DFT results

| compound | symmetry | case | method | remark | result | measured |
|---|---|---|---|---|---|---|
| Ba6TeS4 | Cmcm | - | r2SCAN+rVV10 | - | field gradient Vzz (Te) -7.66 ×10²¹ V/m²; field gradient's asymmetry (Te) 0.98 | - |
| cassiterite (tin(IV) oxide) | - | at the r2SCAN geometry | HSE06, changed by as much as spin-orbit coupling changes the semilocal one | - | calculated band gap 2.85 eV | band gap = 3.54 eV (tetragonal, 300 K) |
| AmAt3 | R-3 | - | r2SCAN+rVV10 | - | calculated whole band gap of the insulating spin 3.76 eV | - |
| C4H16Cl4CuN2O2 | C2/c | - | r2SCAN+rVV10 | - | electron density of states mass 18 m_e; effective density of conduction states at 300 K 2e+21 per cm³; distance to the next conduction band of its spin 0.00 eV; distance to the conduction bottom of the other spin 3.95 eV; hole mass 9.0 m_e; hole density of states mass 4.9 m_e | - |
| LaMgSnBi | Pmmm | - | r2SCAN+rVV10 | metallic, and in good metals electrons carry most of the heat | bulk over shear modulus 2.16; longitudinal sound speed 3.47 km/s; transverse sound speed 1.86 km/s; mean sound speed 2.08 km/s; Debye temperature 204 K; minimum lattice thermal conductivity 0.43 W/(m K) | - |
| RbNaMg2P2 | P4mm | - | PBEsol+D3(BJ) | - | hole mass (harmonic mean over directions) 0.681 m_e | - |
| NbRhP | P-62m | - | DFT-r2SCAN | - | field gradient Vzz (Nb) -8.33 ×10²¹ V/m²; field gradient's asymmetry (Nb) 0.09; quadrupole coupling size (Nb) 64.5 MHz; highest NQR line (Nb) 10.7 MHz; field gradient Vzz (Rh) -4.73 ×10²¹ V/m²; field gradient's asymmetry (Rh) 0.48 | - |
| molybdenum(IV) telluride | C2/m | - | r2SCAN+rVV10 | - | mean Bader basin volume (Mo) 15.4 Å³; mean Bader basin volume (Te) 31.6 Å³ | - |